With DFT-HSE06, we obtain for Mg$_3$ZnSeTe$_3$ (Cm) (-0.75% equibiaxial strain in (100)) a longest center-to-vertex distance in the Se coordination polyhedron of 2.627 Å and an ε$_⊥$ (normal to the (100) plane) of 0.545 %. Calculations on SnGeSe$_4$ (C2/m) (+1.5% equibiaxial strain in (100)) with r2SCAN+D3(BJ) yield a longest center-to-vertex distance in the Se coordination polyhedron of 2.714 Å and an ε$_⊥$ (normal to the (100) plane) of -1.393 %. With r2SCAN+D3(BJ), we obtain for TiSn2Se6 (C2/m) (-3.6% uniaxial strain along [010]) a longest center-to-vertex distance in the Se coordination polyhedron of 2.751 Å and a mean transverse normal strain of 1.085 %. Calculations on PbHgSe$_2$ (Amm2) (at a pressure of 1 GPa) with r2SCAN+rVV10 yield a longest center-to-vertex distance in the Se coordination polyhedron of 2.977 Å and a volume change of -2.520 %.